Calculated properties

r2SCAN with HSE06 band edges predicts that the ZrC–CdSe(0001) interface (remark: this method failed a lab check: a barrier's change between two contacts on one III–V crystal; this method failed a lab check: a barrier's change between two nitrides or other such compounds on Si or Ge) has an electron barrier of -0.453 eV and a hole barrier of 1.87 eV.
r2SCAN+rVV10 with HSE06 band edges gives K(110)/ZrO2(111) (baddeleyite structure) an electron barrier of 0.30 eV.
r2SCAN with HSE06 band edges gives the Er3Si5–InAs(001) interface (remark: this method failed a lab check: a barrier's change between two contacts on one III–V crystal; this method failed a lab check: a barrier's change between two nitrides or other such compounds on Si or Ge; 4f levels left out) an electron barrier of -0.53 eV and a hole barrier of 0.78 eV.
r2SCAN+rVV10 with HSE06 band edges predicts that a trigonal Sb2Te(0001)/cubic ZnTe(111)B stack (remark: this method failed a lab check: a barrier's change between two metals on one substrate) has an electron barrier of 0.522 eV and a hole barrier of 1.51 eV.